Task: estimate the r²SCAN+D3(BJ)-ATM result for C6H10Cl4N4Pt in P-1.
Answer: cell volume 310.5 Å³ and number of atoms in the cell 25

Task: estimate the r²SCAN+U+rVV10 result for Zn5O2(AsO4)2 in P-1.
Answer: cell volume 188.4 Å³, number of atoms in the cell 17 and volume per atom 11.08 Å³

Task: estimate the PET-OMAD-S+D3(BJ) (machine-learned potential) result for SbAsSe4 in P-1.
Answer: cell volume (12 atoms) 284.8 Å³ and volume per atom 23.74 Å³

Q: What does r2SCAN meta-GGA give for FeCoSi2 in P21/m?
A: The cell volume (8 atoms) is 93.52 Å³ and the volume per atom is 11.69 Å³.

Task: estimate the DFT (PBEsol) result for LaInSe3 in Pnma.
Answer: cell volume (20 atoms) 516.6 Å³

Task: estimate the r2SCAN meta-GGA result for ZrCu2Al4 in P21/m.
Answer: cell volume (14 atoms) 214.5 Å³

Task: estimate the DFT (PBEsol) result for InAlGaAs2Sb in Cm.
Answer: cell volume 637.3 Å³ and number of formula units Z 4

Task: estimate the r²SCAN+D3(BJ) result for Ga8TeSe4S3 in P3m1.
Answer: cell volume 384.5 Å³ and number of formula units Z 1

Q: What does vdW-DF-C09 give for TiRu2Ge in Fm-3m?
A: The cell volume is 220.3 Å³ and the number of atoms in the cell is 16.

Q: What does r2SCAN meta-GGA give for Rb2MnH5 in P4/mmm?
A: The cell volume is 146.2 Å³ and the number of formula units Z is 1.

Q: What does HSE06 hybrid DFT give for CaSnN2O8 in C2/m?
A: The cell volume (Z = 2) is 266.7 Å³.

Q: What does DFT (PBE) give for Ru2ZrIn in Fm-3m?
A: The cell volume (Z = 4) is 273.1 Å³.

Q: What does r²SCAN+SOC give for V3Zn4 in P6/mmm?
A: The cell volume (Z = 1) is 99.09 Å³.

Q: What does r²SCAN+rVV10 give for ZnZrNb2O8 in P2?
A: The cell volume (Z = 1) is 138.6 Å³.

Task: estimate the r²SCAN+rVV10 result for zircon-type ZrSiO4.
Answer: cell volume (Z = 4) 261.1 Å³

Q: What does r2SCAN meta-GGA give for IrBi2 in C2/m?
A: The cell volume (30 atoms) is 776.1 Å³.

Task: estimate the PET-OMAD-S (machine-learned potential) result for SnGe in P63mc.
Answer: cell volume (4 atoms) 114.0 Å³

Task: estimate the rev-vdW-DF2 result for Mg2MnBr6 in R-3.
Answer: cell volume (hexagonal axes, Z = 3) 715.6 Å³

Q: What does vdW-DF3-opt1 give for Ca2Si in Fm-3m?
A: The cell volume is 355.0 Å³, the number of formula units Z is 4 and the volume per atom is 29.59 Å³.

Q: What does r2SCAN meta-GGA give for NaSr3SbO6 in C2?
A: The cell volume (22 atoms) is 369.2 Å³.

Q: What does r²SCAN+D3(BJ)-ATM+SOC give for InGa2BAs4 in Cm?
A: The cell volume (Z = 2) is 342.4 Å³.

Task: estimate the r²SCAN+rVV10 result for AgGaSn2Bi4 in P21/m.
Answer: cell volume 951.4 Å³ and number of atoms in the cell 32

Task: estimate the r2SCAN meta-GGA result for Li3PdAl in R3m.
Answer: cell volume (hexagonal axes, 30 atoms) 441.3 Å³

Q: What does r2SCAN meta-GGA give for Y6Bi2O6Te in I4/mmm?
A: The cell volume (Z = 2) is 596.1 Å³.